Calculated properties

monoclinic AgZnF5 in C2/c, no. 15 / r²SCAN / shortest Zn–F distance: 1.86 Å / shortest Ag–F distance: 1.93 Å
rhombohedral Ni3In2Se2 in R-3m, no. 166 / r2SCAN+rVV10 / theoretical energy gap: 0.0 eV
trigonal KMgInCl6 in P-31c, no. 163 / r2SCAN+rVV10 / barycentre of the filled part of the Cl 3p band referenced to the valence band edge Ev: -1.06 eV
BeO in P42/mnm / LDA+U (remark: without LO-TO splitting) / highest optical phonon frequency at Γ: 989 cm-1; vs observed: BeO (bromellite, P63mc): highest zone-centre phonon = 1097 cm⁻¹ (Raman)
tetragonal Nb8Ir in I4/mmm, no. 139 / r²SCAN / perceptual lightness L*: 84 / a*: 0.00 / CIE b*: 6 / C* (CIELAB color): 6
monoclinic sodium trichlorostannate (NaSnCl3) in Cm, no. 8 / evGW0@r2SCAN / theoretical energy gap: 5.2 eV
antiperovskite tetramanganese nitride in Pm-3m, no. 221, pressurized to 6 GPa / PBEsol (remark: without LO-TO splitting) / highest optical phonon frequency at Γ: 681 cm-1
cubic Rb3SbSe3 in P213, no. 198 / r2SCAN+rVV10 / average net Bader charge per Rb atom: 0.80 e / average net Bader charge per Sb atom: 0.80 e / average net Bader charge per Se atom: -1.06 e
tetragonal MnSn2O6 in P42/mnm, no. 136, T = 300 K / r2SCAN+U / phonon frequency below which 50% of the heat is carried for a grain size of 100 nm: 118 cm-1 / phonon frequency below which 90% of the heat is carried for a grain size of 100 nm: 258 cm-1
trigonal BaSr2MgSi2O8 in P-3m1, no. 164, N_O, Wyckoff 6i, at 0.18 0.82 0.68 in direct coordinates / r2SCAN with HSE06 band edges / ZPL energy for electron capture by the 0 charge state: 4.16 eV / relaxation energy E_rel (electron capture, initial charge 0): 1.32 eV / average vibrational quantum for electron capture by a centre of charge 0: 71 meV / lower bound on the HR factor for electron capture at charge 0: 18.6 / PL peak position for radiative electron capture by the 0 charge state: 2.84 eV
ScHfN2 in P4/mmm / r²SCAN / basal-plane resistivity due to electron-phonon scattering at 300 K: 10.23 μΩ-cm / phonon resistivity ρph parallel to c at T = 300 K: 9.687 μΩ-cm / λ: 0.411 / electron mean free path λ (300 K): 11.05 nm
C14 YMg2 / r²SCAN / DOS at EF: 0.90 per eV per atom
tetragonal SrCo2P2N in I4/mmm, no. 139 / r²SCAN / perceptual lightness L*: 61 / a*: 5 / CIE b*: -1 / C* (CIELAB color): 5
SnSiO4 in Cmmm / PBEsol / mean atomic volume: 10 Å³/atom
monoclinic Ca3ZnPu2N6 in C2/m, no. 12 / r²SCAN / energy above the hull (EAH): 14 meV per atom / crystal binding energy relative to isolated atoms: 4.73 eV atom⁻¹ / density ρ: 7.26 g/cm^3 / E_form (SOC): -1.186 eV atom⁻¹
Sc11Ge10 in I4/mmm, at 600 K / r²SCAN / 100 × F_cubic/F_harmonic at classical thermal displacements: 24 / four-phonon scattering as a percentage of all scattering of heat-carrying phonons: 9 / percentage contribution of tunneling to thermal conductivity: 32